According to PBEsol, ordered NiGe0.4Si0.6 [P2/m, monoclinic] has an average distance from the Ni site to its first coordination shell of 2.634 Å.